Calculated properties

At the r²SCAN level, Au3Pd4Ge in #139 shows a 4p orbital population per Ge atom (occupied states) of 2.6 and a normalized first moment of the occupied Ge 4p projected density of states about EF of -4.56 eV.
At the r2SCAN+U level, Pu2CuLiO8 in #65 shows a density of states at the Fermi level of 0.033 per eV per atom.
At the r2SCAN+SOC level, the (100) surface of SrRh2As2 in I4/mmm (8.1 Å film) shows a work function Φ of 3.9 eV.
According to r²SCAN, Ca2LaBiO6 in P21/c (remark: has imaginary modes; without LO-TO splitting) has a top zone-centre optical mode of 627 cm⁻¹.